Compound, Space group, Functional, Cell volume V [Å³], Number of formula units Z
PdAu₆AgIn₂, P3m1, SevenNet-l3i5 (machine-learned potential), 207.9, 1